Computed values

| Compound | Symmetry | Functional | Result |
|---|---|---|---|
| ZrPb2SiO6 | P4mm | PBEsol | unit-cell volume (10 atoms) 123.6 Å³ |
| MnFeSSe | R3m | SevenNet-l3i5 (machine-learned potential) | unit-cell volume (hexagonal axes) 166.6 Å³; number of atoms in the cell 12 |
| NbTi3S8 | P-3m1 | r2SCAN+D3(BJ) | unit-cell volume 228.3 Å³; number of formula units Z 1; volume per atom 19.02 Å³ |
| Co2Lu2I | P63/mmc | r2SCAN | unit-cell volume (Z = 2) 223.0 Å³ |
| AgBSe2 | I-42d | HSE06 | unit-cell volume (16 atoms) 305.2 Å³ |
| Sn2CaBaO6 | P4/mmm | PBEsol | unit-cell volume 135.2 Å³; number of formula units Z 1 |
| cubic BaTiO3 | Pm-3m | AM05 | unit-cell volume 62.85 Å³; number of formula units Z 1; volume per atom 12.57 Å³ |
| Rb5Cl4I | P4/mmm | PBE | unit-cell volume 394.4 Å³; number of formula units Z 1; volume per atom 39.44 Å³ |